Computed values

- ordered In$_{0.5}$Al$_{1.5}$BN$_{3}$ (P3m1, no. 156): PET-MAD-S 1.6 (machine-learned potential) unit cell volume (12 atoms) 117.1 Å³